Crystal & Space group & System & Theory & Remark & Result \\
\hline
ilmenite NiTiO3 & R-3 & (11-20) surface, 10.0 Å film & HSE06 & not the ground state & surface ionization energy 7.60 eV \\
In2GeSe4 (110) surface & C2/m & terminated by a half-occupied layer of Ge over Se, from the bulk band edges & HSE06 & - & surface ionization energy 5.13 eV \\
Y3SbO7 (001) surface & Cmcm & terminated by Y2O3 over 2 O, from the bulk band edges & HSE06 & - & surface ionization energy 5.46 eV \\
LuLiTe2 (11-20) surface & R-3m & 10.5 Å slab & r²SCAN & - & surface ionization energy 4.94 eV \\
Ga2Sr3O6 (001) surface & I4/mmm & - & r2SCAN+rVV10 & - & surface ionization energy 4.32 eV \\
bismuth niobate (11-1) surface & C2/c & terminated by O (out of BiO) over Bi (out of BiO) and O, from the bulk band edges & r²SCAN & - & surface ionization energy 6.19 eV \\
GeB3 (011) surface & Imma & terminated by 2 B over GeB3, from the bulk band edges & r²SCAN & - & surface ionization energy 6.17 eV \\
CdSiSb2 & - & (110) slab, around 9 Å in thickness, indices relative to the ordered structure's axes & PBEsol & - & ionization energy 4.67 eV \\